First-principles data

Calculations on TaVNb2O10 [Pm] with DFT-PBEsol yield a Ta–neighbour distance averaged over the 5 closest atoms of 1.925 angstrom and a V–neighbour distance averaged over the 5 closest atoms of 1.817 angstrom.
With DFT-PBEsol, we obtain for RbLiI2 [P4/mmm] an orientationally averaged effective hole mass (harmonic average) of 0.837 m₀, a G_Hill of 6.75 GPa, a Young's modulus (Voigt–Reuss–Hill average) of 17.49 GPa, a frequency of the highest optical mode at Γ in the computed cell of 123.2 cm⁻¹, a polycrystalline Poisson's ratio ν (Hill average) of 0.294 and an isotropic aggregate V_P of 2.531 km s⁻¹.
With DFT-PBEsol, we obtain for B2 RhAl [Pm-3m] (at 3 GPa) a bulk modulus B_0 of 227 GPa.
With DFT-r2SCAN, we obtain for Ca3O2Te [P-3m1] a mean atomic volume of 18.9 A^3/atom.